Simulation summary

Formula; Space group; Theory; Result
ScPtNiGa; P-6m2; r2SCAN+SOC; "unit-cell volume (8 atoms) 125.6 Å³; volume per atom 15.70 Å³"
ZrHfO4; P-4m2; PET-OMat-S (machine-learned potential); "volume of the unit cell 68.40 Å³; number of formula units Z 1"
La3SnO2; I4/mmm; r²SCAN; "volume of the unit cell (Z = 2) 284.2 Å³; volume per atom 23.68 Å³"
ThNiGe2; Cmcm; r²SCAN; "conventional cell volume (16 atoms) 298.2 Å³; volume per atom 18.64 Å³"
Sr2PtH4; I4/mmm; SCAN+rVV10; unit cell volume (14 atoms) 201.4 Å³
CaCuO2; Cmcm; GGA-PBEsol; cell volume V (16 atoms) 197.0 Å³
WTi3O8; Cmmm; revPBE; "unit-cell volume 267.0 Å³; number of formula units Z 2"
PdNi2; P-3m1; GGA-PBEsol; "unit cell volume 35.99 Å³; number of formula units Z 1"
HfNbN2; P-6m2; PET-OMAD-S (machine-learned potential); "volume of the conventional unit cell (4 atoms) 43.54 Å³; volume per atom 10.88 Å³"
Na4Li4HfSnO8; P-1; r²SCAN; "unit cell volume 212.0 Å³; number of formula units Z 1"
Zn2SeTe; P3m1; GGA-PBEsol; "unit cell volume 100.7 Å³; number of formula units Z 1; volume per atom 25.17 Å³"
CuAgGa4As2Te4; C222; PET-MAD-S 1.6 (machine-learned potential); "volume of the unit cell 646.6 Å³; number of atoms in the cell 24"
face-centered cubic Rh; -; DFT-LDA; volume of the unit cell (4 atoms) 52.88 Å³
B2 FeRh; Pm-3m; PET-OMat-S (machine-learned potential); "unit cell volume 27.07 Å³; number of atoms in the cell 2"
CoRu3Ni3; Imm2; PET-OMat-S (machine-learned potential); unit cell volume (Z = 2) 170.8 Å³
Cu2NpBr6; P2_1/c; r2SCAN+rVV10; "unit cell volume 520.4 Å³; number of formula units Z 2; volume per atom 28.91 Å³"